First-principles data

Q: What does r2SCAN+rVV10 give for MnGaSe3 (C2/m)?
A: The absolute value of eQV_zz/h at the gallium nucleus is 39.7 MHz and the highest NQR transition frequency for Ga is 20.6 MHz.

Q: What does PBEsol give for Ti₃Zn₂Si (P4/mmm)?
A: The mean atomic volume is 15 Å3/atom.

Q: What does r2SCAN+rVV10 give for TlSbH₂Cl₈ (P1̄)?
A: The minimum H–Cl interatomic distance is 1.30 angstrom, the minimum Sb–Cl interatomic distance is 2.38 angstrom and the minimum Tl–Cl interatomic distance is 3.16 angstrom.

Q: What does r2SCAN+rVV10 with HSE06 band edges give for P21/c HfO2(10-1) on Pmc21 AlInN2(110) [wurtzite (10-10)]?
A: The hole barrier from the film into the substrate is -1.28 eV and the electron barrier from the substrate into the film is 1.87 eV.

Q: What does r2SCAN+rVV10 give for P63/mmc TaS2(0001) on P-3m1 MgI2(0001) (remark: this method failed a lab check: work of separation)?
A: The work of interfacial separation is 0.247 J/m².

Q: What does r2SCAN give for LaScIn2 (P4/mmm)?
A: The mean atomic volume is 26 Å3/atom.

Q: What does HSE06 give for CuAlSn₂O₆ (R3) (at a pressure of 16 GPa) (remark: doubtful)?
A: The calculated energy gap is 1.4 eV.

Task: estimate the r2SCAN result for Pd₅Sn₂ (Ibam).
Answer: minimum Pd–Sn interatomic distance 2.67 angstrom

Task: estimate the r2SCAN+rVV10 with HSE06 band edges result for the tetragonal InGaSb₂(100) [zincblende (110)]/cubic Cu₃VS₄(110) heterointerface.
Answer: hole barrier from the film into the substrate 1.10 eV and electron barrier from the substrate into the film -0.78 eV

Task: estimate the HSE06 result for B19 VPt (Pmma) (+3% strain applied along the [001] axis).
Answer: lowest zone-center optical phonon frequency (negative if imaginary) -49.46 1/cm

Task: estimate the r2SCAN0 result for InGaN2 (P2/m).
Answer: mean atomic volume 11 Å3/atom

Q: What does r2SCAN+rVV10 give for SnNbO₃ (Ima2)?
A: The mean atomic volume is 15 Å3/atom.

Q: What does HSE06 give for Ruddlesden-Popper Ba₂RuO₄?
A: The calculated E_g (one spin channel) is 1.07 eV.

Q: What does r2SCAN give for MgFe₄P₂ (Pnnm)?
A: The modulus of rigidity (G) is 65 GPa and the Young's modulus of elasticity is 165 GPa.

Task: estimate the r2SCAN+rVV10 result for Fe8In (I4/mmm).
Answer: calculated energy gap 0.0 eV

Q: What does r2SCAN with HSE06 band edges give for Se on S's site in Zn8Se7S (F-43m) (in the growth that favours it most) (remark: Its formation energy is below zero at every Fermi level, so either the crystal takes up this defect in bulk, or a competing phase that would limit it isn't listed)?
A: The formation energy with the Fermi level at midgap is -0.14 eV.